DFT results

According to r2SCAN+rVV10, LiHgVO4 (P-421m) has a conventional cell volume (14 atoms) of 189.3 Å³.
At the PET-MAD-S 1.6+D3(BJ) (machine-learned potential) level, Ca3Sc2N4 (C2/c) shows a volume of the conventional unit cell of 556.5 Å³ and a number of atoms in the cell of 36.
At the r²SCAN level, RbWO₃F (Cm) shows a cell volume V of 191.9 Å³ and a number of atoms in the cell of 12.
At the r²SCAN level, Mg31AuC48 (Cm) shows a unit cell volume (160 atoms) of 1747 Å³.
At the HSE06 level, Ca₅Sb₂O₂ (I4/mmm) shows a cell volume V (18 atoms) of 430.0 Å³.
At the r2SCAN+D3(BJ)-ATM level, ZnHfS₂O (Cc) shows a cell volume of 345.5 Å³ and a number of atoms in the cell of 20.
At the PBE level, SnHfSi₂O₈ (Imm2) shows a volume of the unit cell (24 atoms) of 250.0 Å³.
According to PBEsol, FePtNi4 (Cmmm) has a volume of the unit cell of 137.1 Å³, a number of formula units Z of 2 and a volume per atom of 11.42 Å³.